Calculations on LaRu2Ga2 in I4/mmm with r2SCAN yield an interband contribution to ε<sub>2</sub> at 0.5 eV of 45, an interband contribution to ε<sub>2</sub> at 0.75 eV of 61, an interband contribution to ε<sub>2</sub> at 1 eV of 52, an interband contribution to ε<sub>2</sub> at 1.25 eV of 32, an interband contribution to ε<sub>2</sub> at 1.5 eV of 30 and an interband contribution to ε<sub>2</sub> at 2 eV of 30.
With r2SCAN, we obtain for tetragonal ZrRh<sub>5</sub>Al<sub>4</sub> in P4/mmm an interband contribution to ε<sub>2</sub> at 0.5 eV of 38, an interband contribution to ε<sub>2</sub> at 0.75 eV of 22, an interband contribution to ε<sub>2</sub> at 1 eV of 25, an interband contribution to ε<sub>2</sub> at 1.25 eV of 25, an interband contribution to ε<sub>2</sub> at 1.5 eV of 27 and an interband contribution to ε<sub>2</sub> at 2 eV of 17.
With r2SCAN, we obtain for tetragonal Pd<sub>12</sub>P<sub>5</sub> in I4/m an interband contribution to ε<sub>2</sub> at 3 eV of 12 and an interband contribution to ε<sub>2</sub> at 5 eV of 7.3.
With r2SCAN, we obtain for tetragonal Cu<sub>4</sub>AuZn<sub>5</sub> in P4/mmm an interband contribution to ε<sub>2</sub> at 3 eV of 12 and an interband contribution to ε<sub>2</sub> at 5 eV of 4.8.
With r2SCAN, we obtain for tetragonal ZrIn<sub>2</sub> in I4<sub>1</sub>/amd an interband contribution to ε<sub>2</sub> at 0.5 eV of 52, an interband contribution to ε<sub>2</sub> at 0.75 eV of 40, an interband contribution to ε<sub>2</sub> at 1 eV of 31, an interband contribution to ε<sub>2</sub> at 1.25 eV of 26, an interband contribution to ε<sub>2</sub> at 1.5 eV of 24 and an interband contribution to ε<sub>2</sub> at 2 eV of 25.
With r2SCAN, we obtain for hexagonal Ti<sub>4</sub>SbAsN<sub>2</sub> in P-6m2 an interband contribution to ε<sub>2</sub> at 0.5 eV of 49, an interband contribution to ε<sub>2</sub> at 0.75 eV of 38, an interband contribution to ε<sub>2</sub> at 1 eV of 42, an interband contribution to ε<sub>2</sub> at 1.25 eV of 40, an interband contribution to ε<sub>2</sub> at 1.5 eV of 28 and an interband contribution to ε<sub>2</sub> at 2 eV of 21.
Calculations on orthorhombic ScNi<sub>6</sub>Zn<sub>6</sub> in Immm with r2SCAN yield an interband contribution to ε<sub>2</sub> at 3 eV of 12 and an interband contribution to ε<sub>2</sub> at 5 eV of 5.7.
With r2SCAN, we obtain for MgAg3Al2 in P4/mmm an interband contribution to ε<sub>2</sub> at 3 eV of 11 and an interband contribution to ε<sub>2</sub> at 5 eV of 2.0.
With r2SCAN, we obtain for tetragonal Cu<sub>4</sub>Zn<sub>4</sub>Al in I4/mmm an interband contribution to ε<sub>2</sub> at 3 eV of 9.3 and an interband contribution to ε<sub>2</sub> at 5 eV of 6.2.
With r2SCAN+rVV10, we obtain for trigonal SrZn<sub>2</sub>Sb<sub>2</sub> in P-3m1 an interband contribution to ε<sub>2</sub> at 3 eV of 24 and an interband contribution to ε<sub>2</sub> at 5 eV of 9.7.
Calculations on RhZnGa in C2/m with r2SCAN yield an interband contribution to ε<sub>2</sub> at 0.5 eV of 54, an interband contribution to ε<sub>2</sub> at 0.75 eV of 49, an interband contribution to ε<sub>2</sub> at 1 eV of 27, an interband contribution to ε<sub>2</sub> at 1.25 eV of 24, an interband contribution to ε<sub>2</sub> at 1.5 eV of 17 and an interband contribution to ε<sub>2</sub> at 2 eV of 15.
Calculations on tetragonal SmRu<sub>4</sub>Sn<sub>6</sub> in I-42m with r2SCAN yield an interband contribution to ε<sub>2</sub> at 3 eV of 18 and an interband contribution to ε<sub>2</sub> at 5 eV of 11.
Calculations on tetragonal SrLa<sub>2</sub>SnN in P4/mmm with r2SCAN+rVV10 yield an interband contribution to ε<sub>2</sub> at 0.5 eV of 17, an interband contribution to ε<sub>2</sub> at 0.75 eV of 16, an interband contribution to ε<sub>2</sub> at 1 eV of 10, an interband contribution to ε<sub>2</sub> at 1.25 eV of 6.5, an interband contribution to ε<sub>2</sub> at 1.5 eV of 8.5 and an interband contribution to ε<sub>2</sub> at 2 eV of 11.
With r2SCAN, we obtain for Y2Ru3Sn5 in Ibam an interband contribution to ε<sub>2</sub> at 3 eV of 15 and an interband contribution to ε<sub>2</sub> at 5 eV of 12.
Calculations on orthorhombic NbMo<sub>2</sub> in Fmmm with r2SCAN yield an interband contribution to ε<sub>2</sub> at 3 eV of 20 and an interband contribution to ε<sub>2</sub> at 5 eV of 19.
With r2SCAN, we obtain for orthorhombic La<sub>2</sub>RhPd<sub>2</sub> in Amm2 an interband contribution to ε<sub>2</sub> at 0.5 eV of 41, an interband contribution to ε<sub>2</sub> at 0.75 eV of 25, an interband contribution to ε<sub>2</sub> at 1 eV of 27, an interband contribution to ε<sub>2</sub> at 1.25 eV of 22, an interband contribution to ε<sub>2</sub> at 1.5 eV of 21 and an interband contribution to ε<sub>2</sub> at 2 eV of 17.